Sr3Pd3Zn8 in Immm
functional: r2SCAN meta-GGA
single-crystal elastic constant C44: 22.5 GPa
single-crystal elastic constant C55: 37.6 GPa
single-crystal elastic constant C66: 33.1 GPa

V2C in Pnma
functional: r2SCAN meta-GGA
single-crystal elastic constant C44: 79.5 GPa
single-crystal elastic constant C55: 154 GPa
single-crystal elastic constant C66: 115 GPa

La4Ni3C5 in C2/m
functional: r2SCAN meta-GGA
single-crystal elastic constant C11: 186 GPa
single-crystal elastic constant C12: 48.5 GPa
single-crystal elastic constant C13: 96.0 GPa
single-crystal elastic constant C22: 164 GPa
single-crystal elastic constant C23: 47.0 GPa
single-crystal elastic constant C33: 124 GPa

Cu2PtF6 in C2/c
functional: r²SCAN+rVV10
single-crystal elastic constant C44: 31.7 GPa
single-crystal elastic constant C55: 18.2 GPa
single-crystal elastic constant C66: 8.1 GPa
single-crystal elastic constant C15: 6.8 GPa
single-crystal elastic constant C25: 3.4 GPa
single-crystal elastic constant C35: -23.1 GPa

Li(H2SeO3)(HSeO3) in Pc
functional: r2SCAN meta-GGA
single-crystal elastic constant C46: 0.0 GPa

Zr8Fe2Zn in C2/m
functional: r2SCAN meta-GGA
single-crystal elastic constant C44: 39.0 GPa
single-crystal elastic constant C55: 24.2 GPa
single-crystal elastic constant C66: 41.7 GPa
single-crystal elastic constant C15: -2.1 GPa
single-crystal elastic constant C25: -6.9 GPa
single-crystal elastic constant C35: -3.8 GPa

Cu3TaTe3S in R3m
functional: r²SCAN+rVV10
single-crystal elastic constant C11: 85.7 GPa
single-crystal elastic constant C12: 28.3 GPa
single-crystal elastic constant C13: 20.1 GPa
single-crystal elastic constant C33: 63.0 GPa
single-crystal elastic constant C44: 24.2 GPa
single-crystal elastic constant C14: 1.2 GPa

Y2RhSn in P21/m
functional: r2SCAN meta-GGA
single-crystal elastic constant C11: 130 GPa
single-crystal elastic constant C12: 49.9 GPa
single-crystal elastic constant C13: 38.4 GPa
single-crystal elastic constant C22: 117 GPa
single-crystal elastic constant C23: 77.4 GPa
single-crystal elastic constant C33: 109 GPa

Y2MnPt3Al4 in P-4m2
functional: r2SCAN meta-GGA
single-crystal elastic constant C11: 144 GPa
single-crystal elastic constant C12: 109 GPa
single-crystal elastic constant C13: 104 GPa
single-crystal elastic constant C33: 175 GPa
single-crystal elastic constant C44: 51.1 GPa
single-crystal elastic constant C66: 49.7 GPa

Ir4Zn2SnGe in P4/mmm
functional: r2SCAN meta-GGA
single-crystal elastic constant C11: 320 GPa
single-crystal elastic constant C12: 179 GPa
single-crystal elastic constant C13: 198 GPa
single-crystal elastic constant C33: 284 GPa
single-crystal elastic constant C44: 81.5 GPa
single-crystal elastic constant C66: 132 GPa

Be2Sn2AsP3 in C2
functional: r2SCAN meta-GGA
single-crystal elastic constant C44: 66.0 GPa
single-crystal elastic constant C55: 48.2 GPa
single-crystal elastic constant C66: 65.4 GPa
single-crystal elastic constant C15: -12.3 GPa
single-crystal elastic constant C25: -0.9 GPa
single-crystal elastic constant C35: 12.3 GPa

Sr5OSe4 in I4
functional: r²SCAN+rVV10
single-crystal elastic constant C11: 103 GPa
single-crystal elastic constant C12: 27.7 GPa
single-crystal elastic constant C13: 16.9 GPa
single-crystal elastic constant C33: 96.9 GPa
single-crystal elastic constant C44: 23.5 GPa
single-crystal elastic constant C66: 34.1 GPa

LaTa3O9 in P21/m
functional: r2SCAN meta-GGA
single-crystal elastic constant C11: 256 GPa
single-crystal elastic constant C12: 57.8 GPa
single-crystal elastic constant C13: 115 GPa
single-crystal elastic constant C22: 367 GPa
single-crystal elastic constant C23: 34.5 GPa
single-crystal elastic constant C33: 220 GPa

PdSbSe4 in C2/m
functional: r²SCAN+rVV10
single-crystal elastic constant C44: 27.8 GPa
single-crystal elastic constant C55: 9.2 GPa
single-crystal elastic constant C66: 4.9 GPa
single-crystal elastic constant C15: -1.2 GPa
single-crystal elastic constant C25: 2.6 GPa
single-crystal elastic constant C35: -12.2 GPa

LuY3O6 in C2
functional: r2SCAN meta-GGA
single-crystal elastic constant C11: 248 GPa
single-crystal elastic constant C12: 115 GPa
single-crystal elastic constant C13: 95.2 GPa
single-crystal elastic constant C22: 228 GPa
single-crystal elastic constant C23: 115 GPa
single-crystal elastic constant C33: 248 GPa

NdAsS in Pnma
functional: r2SCAN meta-GGA
single-crystal elastic constant C11: 152 GPa
single-crystal elastic constant C12: 39.1 GPa
single-crystal elastic constant C13: 43.3 GPa
single-crystal elastic constant C22: 169 GPa
single-crystal elastic constant C23: 54.5 GPa
single-crystal elastic constant C33: 151 GPa

MnAuF6 in C2/c
functional: r²SCAN+U
single-crystal elastic constant C46: -6.5 GPa

Cs4PbU3S12 in Im-3m
functional: r²SCAN+rVV10
single-crystal elastic constant C11: 122 GPa
single-crystal elastic constant C12: 18.1 GPa
single-crystal elastic constant C44: 19.1 GPa

Cu3Ga in P63/mmc
functional: r2SCAN meta-GGA
single-crystal elastic constant C11: 216 GPa
single-crystal elastic constant C12: 133 GPa
single-crystal elastic constant C13: 97.5 GPa
single-crystal elastic constant C33: 260 GPa
single-crystal elastic constant C44: 51.1 GPa

SrPtAs in P63/mmc
functional: r2SCAN meta-GGA
single-crystal elastic constant C11: 166 GPa
single-crystal elastic constant C12: 100 GPa
single-crystal elastic constant C13: 39.1 GPa
single-crystal elastic constant C33: 98.0 GPa
single-crystal elastic constant C44: 30.1 GPa

PdSn4P2 in P2/m
functional: r²SCAN+rVV10
single-crystal elastic constant C46: -2.3 GPa

Bi3Se4 in Cmmm
functional: r²SCAN+rVV10
single-crystal elastic constant C11: 49.5 GPa
single-crystal elastic constant C12: 19.6 GPa
single-crystal elastic constant C13: 61.1 GPa
single-crystal elastic constant C22: 118 GPa
single-crystal elastic constant C23: 21.1 GPa
single-crystal elastic constant C33: 68.8 GPa

CoMn2Ti3(PO4)6 in P1
functional: r²SCAN+U
single-crystal elastic constant C44: 61.1 GPa
single-crystal elastic constant C55: 59.2 GPa
single-crystal elastic constant C66: 58.7 GPa
single-crystal elastic constant C14: 1.4 GPa
single-crystal elastic constant C15: -0.9 GPa
single-crystal elastic constant C16: 1.0 GPa

Ni9CuSi2 in P4/mmm
functional: r2SCAN meta-GGA
single-crystal elastic constant C11: 306 GPa
single-crystal elastic constant C12: 185 GPa
single-crystal elastic constant C13: 186 GPa
single-crystal elastic constant C33: 306 GPa
single-crystal elastic constant C44: 142 GPa
single-crystal elastic constant C66: 138 GPa